formula	method	remark	n(633 nm)
amorphous Sn-Zn-In-Zr-O (cation ratio Sn:Zn:In:Zr = 60:22:12:6)	r2SCAN with HSE06's shift	a learned potential made the glass	2.077
amorphous In65Ga20Al15 oxide	r2SCAN with HSE06's shift	a learned potential made the glass	2.014
amorphous Zn-Ga-Sn-In-O (cation ratio Zn:Ga:Sn:In = 33:28:21:18)	r2SCAN with HSE06's shift	a learned potential made the glass	2.039
amorphous In-Si-O (cation ratio In:Si = 71:29)	r2SCAN with HSE06's shift	a learned potential made the glass	1.904
amorphous Si0.5C0.5:H (38 at.% H, 1.929 g/cm3)	r2SCAN with HSE06's shift	a learned potential made the glass; this method failed a lab check: refractive index	2.174